Computed values

AgAu$_3$Ba$_4$ (Pm, monoclinic) by r²SCAN → maximum ρλ over the transport axes 34.7 ×10⁻¹⁶ Ω m²
Al$_2$NiY (Cmcm, orthorhombic) by r²SCAN → maximum ρλ over the transport axes 27.2 ×10⁻¹⁶ Ω m²
Ba2Pd4GeAs3 (P-4m2) by r²SCAN → maximum ρλ over the transport axes 46.3 ×10⁻¹⁶ Ω m²
LaMgNY$_2$ (P4/mmm, tetragonal) by r²SCAN → maximum ρλ over the transport axes 22.2 ×10⁻¹⁶ Ω m²
CrSiZr (Pnma, orthorhombic) by r²SCAN → maximum ρλ over the transport axes 59.1 ×10⁻¹⁶ Ω m²
BiNbTi$_2$ (P4/mmm, tetragonal) by r²SCAN → maximum ρλ over the transport axes 15.2 ×10⁻¹⁶ Ω m²
As$_7$Ca$_2$Co$_{12}$ (P$\bar{6}$, hexagonal) by r²SCAN → maximum ρλ over the transport axes 95.8 ×10⁻¹⁶ Ω m², charge-current spin polarization P$_j$ 43 %
As$_4$TeY$_5$ (C2/m, monoclinic) by r2SCAN+rVV10 → maximum ρλ over the transport axes 40.1 ×10⁻¹⁶ Ω m²